TaPt5 in C2/m; PET-OMat-S (machine-learned potential); unit cell volume 189.7 Å³; number of atoms in the cell 12
KLiNbBr<sub>6</sub> in C2/c; r²SCAN+rVV10; conventional cell volume (Z = 4) 1126 Å³
ZrNi<sub>2</sub>Cd<sub>3</sub> in P6/mmm; HSE03; volume of the unit cell (6 atoms) 107.4 Å³
zinc-blende ZnS; PBEsol; cell volume V 153.7 Å³; number of atoms in the cell 8
TiV<sub>2</sub>C<sub>2</sub> in R-3m; SG4; volume of the conventional unit cell (hexagonal axes, Z = 3) 155.4 Å³
MgZn4O5 in I-4; rigid-ion Morse (force field); volume of the conventional unit cell (20 atoms) 234.9 Å³
beta-silicon carbide; GAM; unit cell volume (8 atoms) 81.99 Å³
AgAlTe2 in I-42d; PET-MAD-S 1.6 (machine-learned potential); conventional cell volume (Z = 4) 491.1 Å³
Ca3NAs in Pm-3m; MACE-MPA-0 (machine-learned potential); unit cell volume (Z = 1) 108.2 Å³; volume per atom 21.65 Å³
Cd2GeSiP4 in I-4; r2SCAN; volume of the unit cell (16 atoms) 349.4 Å³; volume per atom 21.84 Å³
TaV<sub>3</sub>Zr<sub>4</sub>C<sub>4</sub>N<sub>4</sub> in P3m1; SevenNet-l3i5 (machine-learned potential); cell volume (Z = 1) 182.2 Å³; volume per atom 11.39 Å³
BaLu<sub>2</sub>Zr in P-6m2; PET-OMat-S (machine-learned potential); cell volume V 128.4 Å³; number of atoms in the cell 4
Cs<sub>2</sub>NaNbSe<sub>4</sub> in I-42m; PBEsol; volume of the unit cell (16 atoms) 540.7 Å³; volume per atom 33.79 Å³
Ba<sub>4</sub>PtSb<sub>2</sub> in I-42d; r²SCAN+rVV10; volume of the unit cell 1058 Å³; number of formula units Z 4
CoB in I41/amd; r2SCAN; unit cell volume (Z = 8) 122.3 Å³; volume per atom 7.641 Å³
TiCr2Mn in F-43m; PBEsol; unit cell volume 189.1 Å³; number of formula units Z 4
NaBSe<sub>2</sub> in I-42d; r2SCAN; unit cell volume (16 atoms) 314.7 Å³
A15 Nb3Pb in Pm-3n; revPBE+D3; unit cell volume (Z = 2) 146.4 Å³
perovskite potassium magnesium fluoride in Pm-3m; r²SCAN+D3(BJ)-ATM; volume of the conventional unit cell 62.48 Å³; number of atoms in the cell 5
AuAg in R-3m; r2SCAN; cell volume V (hexagonal axes, 6 atoms) 104.4 Å³
TaMoRuIr<sub>5</sub> in Pmm2; r2SCAN; unit cell volume 117.0 Å³; number of atoms in the cell 8
L21 Co<sub>2</sub>MnSn; PBE; unit cell volume 214.7 Å³; number of formula units Z 4; volume per atom 13.42 Å³
Ni<sub>4</sub>Cu<sub>3</sub>Zn in I4/mmm; r2SCAN; cell volume V 177.4 Å³; number of atoms in the cell 16
delta-titanium hydride; SevenNet-0 (machine-learned potential); unit-cell volume (Z = 4) 86.54 Å³